Simulation summary

Formula & Space group & Case & Functional & Result \\
\hline
zirconium monogermanide & Fm-3m, No. 225 & - & DFT-r2SCAN & unscreened plasma frequency 2.71 eV; root-mean-square Fermi velocity 5.43 ×10⁵ m/s; λ × ρ_0 37.8 ×10⁻¹⁶ Ω m² \\
Pt(100)/Au(100), lattice match 4 & - & - & r²SCAN+rVV10 & ideal work of separation (W_sep) 3.16 J/m2; shortest interatomic distance across the interface 2.63 angstrom; work function of Pt minus that of Au 0.648 eV \\
In4 N2 P1 Sb1 & P3m1, No. 156 & -3% biaxial strain parallel to (0001), zero out-of-plane strain & GAM & min. optical phonon freq. at Γ (imag. as negative) 28.77 cm^-1 \\
Mo5 Ta1 & C2/m, No. 12 & (001)-oriented surface, Mo-terminated, with Mo and Ta beneath & DFT-r2SCAN & workfunction 3.82 eV \\
Al1 Cu1 Hg2 Te4 & I-4, No. 82 & temperature: 900, bands: hse06, carriers: holes, doping: 19 & r²SCAN's bands fitted to HSE06's (with spin-orbit coupling) & HSE06+SOC band gap of the bands used 0.80 eV \\
MgSc2SiN4 & I-42m & - & DFT-r2SCAN & min. optical phonon freq. at Γ (imag. as negative) 256.0 cm^-1; relative permittivity ε_r (electronic contribution, averaged over directions) 5.363; direction-averaged n(0) 2.316; signed birefringence (n_ε − n_ω) 0.032 \\
AuGa & Pnma & - & DFT-r2SCAN & bare Drude plasma energy 6.31 eV; minimum unscreened plasma energy over polarizations 5.21 eV; lowest-energy plasmon 12.31 eV; plasmonic quality factor −ε_1/ε_2 at 633 nm 0.63; opaque-surface solar absorptance α_sol 27 %; luminous transmittance of a 10 nm thick film 13 % \\
monoclinic HfO2 & P21/c & Y on Hf's site & PBE0 & (0/-1) defect level above the top of the valence band 0.85 eV \\
1:2 ordered perovskite barium magnesium niobate & - & - & DFT-r2SCAN & ratio of bulk modulus to shear modulus 1.62; longitudinal sound velocity 6.47 km s⁻¹; transverse sound velocity 3.77 km s⁻¹; average sound speed v_avg 4.18 km s⁻¹; Debye temp. 520 K; κ_min 1.4 W/m-K \\
In1 Si1 Ti2 & P4/mmm, No. 123 & in the Ti2InGa lattice & DFT-PBEsol & Debye temperature derived from elastic moduli 336.6 K \\
As2 P1 & C2/m, No. 12 & CB electrons & HSE06+SOC & thermoelectric power at 600 K and a carrier density of 1e+18 cm⁻³ -593 μV/K; thermoelectric power at 600 K and a carrier density of 1e+19 cm⁻³ -397 μV/K; thermoelectric power at 600 K and a carrier density of 1e+20 cm⁻³ -216 μV/K; thermoelectric power at 600 K and a carrier density of 1e+21 cm⁻³ -79 μV/K \\
beta-K2Hg3Ge2S8 & - & - & r²SCAN+rVV10 and r²SCAN & elastic stiffness constant C44 12.5 GPa; elastic stiffness constant C55 12.5 GPa; elastic stiffness constant C66 13.1 GPa; elastic stiffness constant C15 2.9 GPa; elastic stiffness constant C25 2.1 GPa; elastic stiffness constant C35 5.3 GPa \\
TiW2Ru5B2 & P4/mbm & - & DFT-r2SCAN & Ti 3d orbital occupancy per atom 2.8; centroid of the occupied Ti 3d PDOS (E_F = 0) -3.20 eV; W 5d orbital occupancy per atom 4.7; centroid of the occupied W 5d PDOS (E_F = 0) -3.46 eV; Ru 4d orbital occupancy per atom 7.2; centroid of the occupied Ru 4d PDOS (E_F = 0) -3.76 eV \\
Ga1 P3 Sr3 & Cmce, No. 64 & temperature: 600 K & r²SCAN+rVV10 & lattice thermal conductivity (k_L) 1.4 W/m-K; isotopically pure lattice thermal conductivity 1.4 W/m-K; phonon thermal conductivity κ_ph in grains of size 100 nm 1.0 W/m-K; lattice thermal diffusivity α_L 0.88 mm²/s; isochoric volumetric heat capacity 1.54 MJ/(m³ K); anharmonic phonon line width in % of frequency (heat-capacity-weighted average) 4.6 \\
K1 Mn1 Na1 Se3 & P-1, No. 2 & - & DFT-HSE06 & calculated energy gap for one spin direction 3.01 eV \\
vertical MgBr2/In2Se3-tet heterostructure of monolayers & - & - & r²SCAN+rVV10 & areal binding energy 9.90 meV Å⁻²; interfacial distance 3.61 angstrom; interface dipole -0.0435 eV \\